DFT results

## SrTi2F10 in C2/c
DFT (r2SCAN) results
E_f: -3.8 eV atom⁻¹

## NiMgCuF6 in P42nm, no. 102
r2SCAN+U results
magnetic moment: 0.0 μB per atom

## CaHg8 in I4/mmm, (411) surface
DFT (r2SCAN) results
γ_surf: 0.4 J m⁻²

## Na2PmPuTe4 in P2/m
r2SCAN+rVV10 results
remark: 4f levels left out
convex hull distance ΔE_hull: 0.0 meV per atom
density: 6.05 g/cm3
non-4f contribution to the total magnetic moment: 0.00 μB per formula unit

## Na2Ba6Nb2O17P2 in P-3m1, no. 164
hybrid DFT (HSE06) results
theoretical smallest direct band-gap energy Eg,dir: 4.68 eV
theoretical E_gap with SO coupling: 4.67 eV

## K2AlP2S7 in C2/m
r2SCAN+rVV10 results
E_f: -0.9 eV atom⁻¹

## Pnma PtSi(101) on Pm-3m LuPd(111)
r2SCAN+rVV10 results
ideal work of separation: 3.02 J m⁻²
shortest nearest-neighbor distance across the interface: 2.56 Å
work function of PtSi minus that of LuPd: 2.28 eV

## CuEuTeF (101) in P4/nmm, no. 129, top layer Te, then CuF
DFT (r2SCAN) results
on-site magnetic moment μ of the outermost Eu atoms: 6.78 μB